{"compound": "Nb2InLuO8", "space_group": "Cm, #8", "method": "DFT (PBEsol)", "softest optical mode frequency at q = 0 (negative if unstable) [cm^-1]": 61.67, "direction-averaged optical dielectric constant": 4.495, "polarization-averaged long-wavelength refractive index": 2.120}